DFT results

- K2CdAu4S4 (space group Ibam): r²SCAN phonon cut-off frequency ν_max 359 cm-1, zone-center wavenumber νLO of the highest longitudinal mode 359 cm-1, average phonon frequency 148 cm-1, first-moment Debye temperature 285 K, width of the largest phonon bandgap 58 cm-1, zero-point energy 27.6 meV atom⁻¹